Calculated properties

According to r²SCAN+rVV10 shifted to the HSE06 gap, K2SrGeCl6 (R3) has an ordinary refractive index at 589 nm of 1.81 and a nc(589 nm) of 1.79.
According to r²SCAN+rVV10, Ca4P2Te (I-42d) has a me* (DOS) of 5.3 m₀, an effective density of states in the conduction band at 300 K of 3e+20 cm^-3, an energy of the next conduction band above the lowest one of 0.00 eV, an effective mass of a hole (m*h) of 0.59 m₀, a hole DOS effective mass of 0.97 m₀ and a valence-band effective DOS at 300 K of 2.4e+19 cm^-3.
At the r²SCAN+rVV10 with HSE06 band edges level, Br on Se's site in Rb2Pd3Se4 (Fddd) (in the growth that favours it most) (remark: further charges may be stable) shows a defect formation energy with EF halfway between the VBM and CBM of 1.63 eV.
At the r2SCAN meta-GGA level, Pt12Hf3Sc (P4/mmm, No. 123) shows an unscreened Drude plasma energy of 3.10 eV, a solar absorptance of an opaque sample of 46 %, a luminous transmittance T_lum for a 10 nm thin film of 14 %, a spectral width of the hyperbolic regime of 0.00 eV and a ⟨ε2^inter⟩ (800–2500 nm) of 14.
At the rVV10 level, TaHfS2Se2 (Cm, No. 8) shows an E_form of -1.18 eV atom⁻¹.
According to r2SCAN meta-GGA, a Mg contact on N-terminated diamond (100) has a specific interfacial energy of 1.54 J m⁻².
At the r²SCAN+rVV10 level, C16H18O2 (C2/c) shows a Vzz(O) of 17.1 ×10²¹ V/m², an O quadrupolar asymmetry parameter ηQ of 0.75, a size of the O NMR quadrupolar coupling CQ of 10.6 MHz and a highest NQR transition frequency for O of 2.92 MHz.
According to r2SCAN meta-GGA, NiErGe (Pnma, No. 62) has an elastic tensor component C44 of 82.5 GPa, an elastic tensor component C55 of 70.3 GPa and an elastic tensor component C66 of 61.9 GPa.
At the r2SCAN meta-GGA level, IrLa3Ca (P-1, No. 2) shows a calculated VBM–CBM gap of 0.00 eV.
At the r2SCAN meta-GGA level, CuIr2Si (Fm-3m, No. 225) shows a volume-specific absorption cross-section σ_abs/V of a small sphere in H₂O (400–700 nm) of 17 μm²/μm³ and a volume-specific absorption cross-section σ_abs/V of a small sphere in H₂O (700–1350 nm) of 6.8 μm²/μm³.
According to BEEF-vdW, zircon-type CrYO4 has an isotropic shear modulus of 45.0 GPa, an isotropic modulus of elasticity E of 120 GPa, a ν (polycrystalline) of 0.331, a single-crystal elastic constant C11 of 198 GPa, a single-crystal elastic constant C12 of 50.9 GPa and a single-crystal elastic constant C13 of 79.3 GPa.
At the HSE06 hybrid DFT level, PuRa3Se7 (Imm2, No. 44) shows a calculated minimum vertical gap between the valence and conduction bands of 1.40 eV.
According to r²SCAN+rVV10, the scheelite-structured SrMoO4 (112)/Bi (0001) interface (remark: this method failed a lab check: a work of adhesion's change between two substrates) has a work of separation of 0.34 J m⁻², a Wad (capped at 2γ_metal) of 0.34 J m⁻² and a Young contact angle θY of 85 °.
According to r2SCAN meta-GGA, Ti5Sb8 (I4_122, No. 98) has a Ti 3d partial density of states at the Fermi level per eV per Ti atom of 0.93, a Sb 5s partial density of states at the Fermi level per eV per Sb atom of 0.009 and a Sb 5p partial density of states at the Fermi level per eV per Sb atom of 0.10.
According to r²SCAN+rVV10, In (101)/Rh2P (100), lattice match 3 has a work of separation of 3.48 J m⁻², a shortest nearest-neighbor distance across the interface of 2.65 Å and a work function difference (In minus Rh2P) of -0.659 eV.
According to r²SCAN+rVV10 with HSE06 band edges, a BaMoO3 (110) contact on Cs2PtC2 (10-10) (remark: this method failed a lab check: a barrier's change between two metals on one substrate) has an n-type Schottky barrier height of 1.47 eV and a p-type Schottky barrier height of 0.0477 eV.
At the r2SCAN meta-GGA level, Hf2Cu3Ga4 (Cmce) shows a number of electrons in occupied 5d states per Hf atom of 3.2, a mean energy of the filled hafnium 5d states measured from the Fermi level of -2.24 eV, a number of electrons in occupied 3d states per Cu atom of 9.7, a mean energy of the filled copper 3d states measured from the Fermi level of -3.70 eV, a number of electrons in occupied 4s states per Ga atom of 1.1 and a mean energy of the filled gallium 4s states measured from the Fermi level of -7.03 eV.
According to GGA-PBEsol, TaPt2Si3 (Pmc21) has an E_form of -0.69 eV atom⁻¹.
At the HSE06 hybrid DFT level, In2AlNAs2 (P3m1) shows an elastic Debye temperature θD of 302.3 K.
According to r²SCAN+rVV10 with HSE06 band edges, I-42d MgGeP2(001) on F-43m ZnSe(100) has a band offset VBM(MgGeP2) − VBM(ZnSe) of -0.0779 eV and a band offset CBM(MgGeP2) − CBM(ZnSe) of -0.334 eV.
At the r²SCAN+rVV10 level, AlNaRb2Cl6 (Fm-3m, No. 225) shows a first-neighbor distance r(Al–Cl) of 2.33 Å, a first-neighbor distance r(Na–Cl) of 2.68 Å and a first-neighbor distance r(Rb–Cl) of 3.55 Å.
According to r²SCAN+U, a neutral oxygen vacancy (V_O) in O3-CrNaO2 (O-rich limit) has an E_f of 5.80 eV.
At the MS-PBEl level, Al4Ag2PtIr (P4mm, No. 99) (uniaxial [100] strain of -1.5%) shows a density of states within about 0.2 eV of the Fermi energy of 0.278 states/eV per atom, a total energy per atom referenced to zero strain of 1.419 meV per atom and a uniaxial stress (tension positive) of -2.290 GPa.
At the r²SCAN+SOC level, Ag2Au4Pd5 (P-1, No. 2) (remark: doubtful) shows a density of states within about 0.4 eV of the Fermi energy of 0.513 states/eV per atom.
According to r²SCAN+rVV10, BiY2Sb (R-3m, No. 166) has an average volume per atom of 30.3 A^3/atom.
According to r2SCAN meta-GGA, K3Mg2CdF9 (P-3m1) has a me* (DOS) of 0.63 m₀, an effective density of states in the conduction band at 300 K of 1.2e+19 cm^-3, an energy of the next conduction band above the lowest one of 3.12 eV, an effective mass of a hole (m*h) of 7.8 m₀, a hole DOS effective mass of 16 m₀ and a valence-band effective DOS at 300 K of 1.7e+21 cm^-3.
At the r2SCAN meta-GGA level, TiAsH (P-6m2, No. 187) shows a net magnetization of 0.00 μB/atom.
At the GGA-PBEsol level, SnMg4S5 (Immm, No. 71) shows a hole effective mass mh* harmonically averaged over directions of 0.218 m₀, a G_VRH of 44.38 GPa, a Young's modulus E in the Hill approximation of 110.6 GPa, a Poisson's ratio from the Hill-averaged bulk and shear moduli of 0.246 and a speed of sound (longitudinal, polycrystalline) of 6.308 km s⁻¹.
According to GW (G0W0@r²SCAN), Ba2SiO4 (P2_1/m, No. 11) has a calculated minimum vertical gap between the valence and conduction bands of 7.11 eV, a quasiparticle residue at the top of the valence band of 0.78, a spectral weight of the quasiparticle peak at the CBM of 0.86, a calculated Eg^SOC of 7.08 eV and a calculated lowest direct bandgap including spin-orbit interaction of 7.11 eV.
At the r2SCAN meta-GGA level, Y2RhPtSi4 (Amm2) shows a modulus of elasticity in shear of 52.6 GPa, a Young's modulus of 140 GPa, a Poisson's ratio ν of 0.33, a calculated density of 6.83 g/cc, a bulk modulus B of 133 GPa and an A^U of 0.21.
According to r²SCAN+rVV10, Ag2CaSiS4 (I222, No. 23) has a net magnetization of 0.00 μB/atom.
According to r2SCAN meta-GGA, Y2Mg3Co2 (Cmmm) has a bulk elastic modulus of 51 GPa.